First-principles data

Task: estimate the DFT (PBE) result for tetragonal CuNiCo [#107].
Answer: unit-cell volume 67.52 Å³ and number of formula units Z 2

Task: estimate the SevenNet-l3i5+D3(BJ) (machine-learned potential) result for tetragonal HgRbCsO2 [#107].
Answer: unit-cell volume 267.3 Å³, number of atoms in the cell 10 and volume per atom 26.73 Å³

Task: estimate the DFT (LDA) result for orthorhombic GaMg2AgSe4 [#31].
Answer: unit-cell volume (16 atoms) 402.3 Å³

Task: estimate the DFT (PBE) result for FeSi-type RuSi.
Answer: unit-cell volume (Z = 4) 106.5 Å³

Q: What does hybrid DFT (HSE06) give for cubic Zn2Si [#225]?
A: The unit-cell volume (12 atoms) is 206.2 Å³.

Task: estimate the DFT (r2SCAN) result for monoclinic NiHo6Se5 [#12].
Answer: unit-cell volume 563.5 Å³ and number of atoms in the cell 24

Q: What does hybrid DFT (HSE06) give for scheelite-type MoBaO4?
A: The unit-cell volume is 404.1 Å³ and the number of atoms in the cell is 24.

Q: What does DFT (PBEsol) give for Zn2HgSeTe2 [P3m1]?
A: The unit-cell volume (Z = 1) is 169.5 Å³.

Q: What does MACE-MPA-0 (machine-learned potential) give for monoclinic SnInCu [#11]?
A: The unit-cell volume is 135.1 Å³ and the number of atoms in the cell is 6.

Task: estimate the DFT (PBE) result for Hg2AsCl [R3m].
Answer: unit-cell volume (hexagonal axes) 387.9 Å³ and number of formula units Z 3

Q: What does SCAN+rVV10 give for HfZr2PtSe8 [P2/m]?
A: The unit-cell volume is 290.6 Å³, the number of atoms in the cell is 12 and the volume per atom is 24.22 Å³.

Q: What does DFT (r2SCAN) give for cubic PdPtYLa [#216]?
A: The unit-cell volume is 367.4 Å³, the number of atoms in the cell is 16 and the volume per atom is 22.97 Å³.

Q: What does DFT (r2SCAN) give for orthorhombic Al3Co5 [#65]?
A: The unit-cell volume is 182.7 Å³ and the number of atoms in the cell is 16.

Task: estimate the DFT (r2SCAN) result for monoclinic ZrSi2 [#11].
Answer: unit-cell volume (Z = 2) 100.5 Å³

Task: estimate the DFT (r2SCAN) result for monoclinic SnSi5Ge5C [#6].
Answer: unit-cell volume 243.1 Å³ and number of formula units Z 1

Task: estimate the DFT (r2SCAN) result for tetragonal SnLaSbP [#129].
Answer: unit-cell volume 240.2 Å³ and number of atoms in the cell 8

Task: estimate the r2SCAN+D4 result for rhombohedral Sc2CI2 [#166].
Answer: unit-cell volume (hexagonal axes, 15 atoms) 350.6 Å³ and volume per atom 23.37 Å³

Task: estimate the HSE12s result for orthorhombic Cu3Ni5 [#65] (remark: doubtful).
Answer: unit-cell volume (Z = 2) 197.9 Å³

Q: What does CHGNet 0.3.0 (machine-learned potential) give for hexagonal AlNiHf [#189] (remark: doubtful: it relaxed to a cell whose proportions differ from the given one's by over 8%)?
A: The unit-cell volume is 140.4 Å³ and the number of atoms in the cell is 9.

Q: What does DFT (r2SCAN) give for trigonal AlHgSCl [#156] (remark: doubtful: it relaxed to a cell whose proportions differ from the given one's by over 8%)?
A: The unit-cell volume (4 atoms) is 108.0 Å³.

Q: What does hybrid DFT (HSE06) give for trigonal Al2Ga2P3As [#156]?
A: The unit-cell volume is 168.6 Å³ and the number of formula units Z is 1.

Q: What does DFT (r2SCAN) give for EuB8O11(OH)4 [P21]?
A: The unit-cell volume is 586.9 Å³ and the number of formula units Z is 2.

Q: What does r2SCAN+D3(BJ) give for monoclinic C6H4BBrO2 [#15]?
A: The unit-cell volume is 654.2 Å³, the number of atoms in the cell is 56 and the volume per atom is 11.68 Å³.

Q: What does DFT (r2SCAN) give for monoclinic Au3Ag4Pd2 [#12]?
A: The unit-cell volume (Z = 2) is 301.7 Å³ and the volume per atom is 16.76 Å³.